Fe(IO$_{3}$)$_{3}$ (ferric iodate) (space group P6$_{3}$) / r2SCAN+U / heat of formation: -0.6 eV/atom
Cr$_{2}$Sr$_{2}$O$_{5}$N (space group P4/mmm) / r2SCAN+U / heat of formation: -2.2 eV/atom